Calculated properties

Q: What does vdW-DF3-opt1 give for Co$_5$RuAl$_6$ (space group Cmmm)?
A: The volume of the conventional unit cell is 278.8 Å³, the number of atoms in the cell is 24 and the volume per atom is 11.62 Å³.

Task: estimate the DFT (PBEsol) result for LuVS$_4$ (space group I4$_1$/amd).
Answer: volume of the conventional unit cell 537.1 Å³ and number of formula units Z 4

Task: estimate the PET-OMat-S (machine-learned potential) result for CsCl-type InRh (space group Pm-3m).
Answer: unit-cell volume 33.94 Å³ and number of atoms in the cell 2

Task: estimate the optB86b-vdW result for Pb$_2$(BF$_4$)IF$_2$ (space group Cm).
Answer: volume of the conventional unit cell (20 atoms) 363.4 Å³

Q: What does r2SCAN+U give for T′-Nd2CuO4 (space group I4/mmm)?
A: The conventional cell volume is 191.5 Å³ and the number of atoms in the cell is 14.

Q: What does DFT (PBEsol) give for V$_3$NbHf$_2$N$_6$ (space group P3m1)?
A: The volume of the unit cell (Z = 1) is 117.7 Å³.

Q: What does HISS give for LiLa2AuO2Te2 (space group P-4m2)?
A: The unit cell volume (8 atoms) is 173.3 Å³.

Task: estimate the DFT (PBE) result for L12 Pt$_3$Mn.
Answer: cell volume (4 atoms) 60.48 Å³

Q: What does HSE06 hybrid DFT give for Tl$_3$WO$_3$F$_3$ (space group R3)?
A: The volume of the conventional unit cell (hexagonal axes) is 585.1 Å³ and the number of atoms in the cell is 30.

Q: What does DFT (PBEsol) give for HgMg2S2Se (space group P3m1)?
A: The volume of the conventional unit cell (Z = 1) is 147.6 Å³.

Task: estimate the r2SCAN meta-GGA result for Mg$_2$Pt$_3$Al$_5$ (space group Cmc2$_1$).
Answer: conventional cell volume (40 atoms) 663.2 Å³

Task: estimate the WC result for BaCaCu$_2$O$_4$ (space group Amm2).
Answer: volume of the conventional unit cell (16 atoms) 231.2 Å³